crystal  symmetry  system  theory  median velocity of phonons carrying heat along the worst-conducting direction [km s⁻¹]  median lifetime of heat-carrying phonons along the direction of lowest thermal conductivity [ps]
La3ONSe2  C2/m  at 300 kelvin  r2SCAN  1.3  13